Calculated properties

AgMgZnAlTe4 [I-4]; r²SCAN+rVV10; unit cell volume (16 atoms) 487.4 Å³
tetragonal Ca15CrMn2Bi6N6 [P4/mmm]; r²SCAN+rVV10; unit cell volume 652.2 Å³; number of formula units Z 1
orthorhombic In4GaP4Sb [Imm2]; GAM; conventional cell volume 544.6 Å³; number of formula units Z 2
tetragonal VTaSi [I4/mmm]; GAM; conventional cell volume (12 atoms) 180.2 Å³; volume per atom 15.02 Å³
monoclinic TlCdFI2 [P21/m]; r²SCAN+rVV10 (remark: doubtful: it relaxed to a cell whose proportions differ from the given one's by over 8%); unit cell volume (10 atoms) 320.5 Å³; volume per atom 32.05 Å³
orthorhombic Ga4N2PSb [Amm2]; PET-OMat-S (machine-learned potential); unit cell volume 284.6 Å³; number of atoms in the cell 16; volume per atom 17.79 Å³
monoclinic In5BP6 [C2/m]; PBEsol; unit cell volume 460.8 Å³; number of formula units Z 2
rhombohedral Cd5Se4Te [R3m]; Stillinger-Weber (force field); unit-cell volume (hexagonal axes) 865.8 Å³; number of atoms in the cell 30
monoclinic Al2P [C2/m]; r2SCAN; volume of the unit cell 201.4 Å³; number of formula units Z 4
rhombohedral SrNb3O6 [R3m]; r2SCAN; volume of the unit cell (hexagonal axes, Z = 3) 358.9 Å³; volume per atom 11.96 Å³
tetragonal YSi2 [I4/mmm]; PBEsol; unit cell volume 125.0 Å³; number of formula units Z 2
monoclinic C6H6AgNO3S [P21/c]; r²SCAN+rVV10; unit-cell volume 736.6 Å³; number of atoms in the cell 72
Rb2Li3CuSeS2 [C2/m]; rev-vdW-DF2; unit-cell volume (36 atoms) 749.9 Å³
Fe8Co2AlSn [I4/mmm]; PBEsol; unit cell volume 280.0 Å³; number of atoms in the cell 24
trigonal Ba3OTe2 [P-3m1]; SevenNet-0 (machine-learned potential); volume of the unit cell 213.5 Å³; number of formula units Z 1
triclinic Cd2Ni3F15 [P1]; r²SCAN+U; unit cell volume (Z = 1) 240.4 Å³
tetragonal RbMnTe2 [I-4m2]; r2SCAN; volume of the unit cell 284.2 Å³; number of formula units Z 2; volume per atom 35.53 Å³
NiAg4Cu3 [C2/m]; PBEsol; unit cell volume (Z = 2) 223.3 Å³
YAg [Pm-3m]; PBE; unit cell volume 48.40 Å³; number of formula units Z 1; volume per atom 24.20 Å³
cubic Ti2ReIr [Fm-3m]; r2SCAN; unit cell volume 237.0 Å³; number of formula units Z 4
monoclinic CHKN4O [P21/c]; r²SCAN+rVV10; volume of the unit cell (32 atoms) 392.3 Å³
tetragonal Zr2FeSi2 [P4/mbm]; r²SCAN+rVV10; cell volume V (Z = 2) 158.2 Å³
trigonal Ga6PAs2Sb3 [P3m1]; r²SCAN+D4; unit cell volume 300.0 Å³; number of formula units Z 1; volume per atom 25.00 Å³
rhombohedral Sr3Au2 [R-3]; PBEsol; cell volume V (hexagonal axes) 1437 Å³; number of atoms in the cell 45